Q: What does MACE-MPA-0 (machine-learned potential) give for orthorhombic Pt<sub>7</sub>FeNi<sub>8</sub> (#69)?
A: The volume of the conventional unit cell is 845.7 Å³ and the number of atoms in the cell is 64.

Q: What does DFT-PBEsol give for NaCl-type LuS?
A: The cell volume (8 atoms) is 149.9 Å³.

Q: What does DFT (r2SCAN) give for rhombohedral ordered Sn<sub>0.5</sub>Ge<sub>0.25</sub>Si<sub>0.25</sub> (#160)?
A: The unit cell volume (hexagonal axes) is 674.5 Å³ and the number of atoms in the cell is 24.

Q: What does PET-OMat-S (machine-learned potential) give for hexagonal TiCrP (#189)?
A: The conventional cell volume is 114.8 Å³, the number of atoms in the cell is 9 and the volume per atom is 12.76 Å³.

Task: estimate the r²SCAN+SOC result for FrK3Cl4 (Cmmm).
Answer: unit cell volume 558.7 Å³, number of atoms in the cell 16 and volume per atom 34.92 Å³

Task: estimate the PET-OMat-S (machine-learned potential) result for rhombohedral MgNi<sub>4</sub>Ga<sub>3</sub> (#166).
Answer: unit cell volume (hexagonal axes, Z = 3) 304.2 Å³

Q: What does r²SCAN+rVV10 give for Ba3Ag4 (C2/m)?
A: The cell volume V (28 atoms) is 913.4 Å³ and the volume per atom is 32.62 Å³.

Task: estimate the B3LYP result for willemite-type Zn<sub>2</sub>GeO<sub>4</sub>.
Answer: unit cell volume (hexagonal axes, Z = 18) 1731 Å³